Simulation summary

CuInGeSe4 in I-4 by r2SCAN+rVV10 → average Bader charge of Cu 0.42 e, average Bader charge of In 1.11 e, average Bader charge of Ge 0.99 e, average Bader charge of Se -0.63 e